{"compound": "wurtzite GaN", "space_group": "P63mc", "method": "GW (G0W0 from r²SCAN)", "calculated least direct gap [eV]": 3.50, "quasiparticle weight at valence top": 0.79, "quasiparticle weight at conduction bottom": 0.82, "calculated band gap with spin-orbit coupling [eV]": 3.50, "calculated least direct gap with spin-orbit coupling [eV]": 3.50, "experiment": "band gap = 3.4 eV (hexagonal), band gap = 3.36 eV (bulk)"}
{"compound": "B₂NbO₆Sc", "space_group": "R3̄, no. 148", "method": "HSE", "calculated least direct gap [eV]": 2.17}
{"compound": "N₂Si₂Zn", "space_group": "Pbca, no. 61", "method": "r²SCANh", "calculated least direct gap [eV]": 1.30, "density [g/cm³]": 3.20, "energy above competing phases [meV/atom]": 339}
{"compound": "C₂₂H₁₀Cl₄N₂", "space_group": "P1̄, no. 2", "method": "HSE", "calculated least direct gap [eV]": 2.03, "calculated band gap with spin-orbit coupling [eV]": 2.01}
{"compound": "MnO₆Y₃", "space_group": "Cmc2₁, no. 36", "method": "HSE", "calculated least direct gap [eV]": 2.95}
{"compound": "Cl₆NaScSr", "space_group": "P3̄1c, no. 163", "method": "HSE", "calculated least direct gap [eV]": 5.55, "calculated band gap with spin-orbit coupling [eV]": 5.42}
{"compound": "Sm4GaSbS9", "space_group": "Aea2", "system": "on the r2SCAN structure", "method": "DD-r²SCANH", "remark": "4f levels left out", "calculated least direct gap [eV]": 3.41, "experiment": "optical gap = 2.23 eV (orthorhombic)"}
{"compound": "BiCl₆CsNa₂", "space_group": "R3, no. 146", "method": "HSE", "calculated least direct gap [eV]": 5.18, "calculated band gap with spin-orbit coupling [eV]": 3.93, "calculated least direct gap with spin-orbit coupling [eV]": 3.96}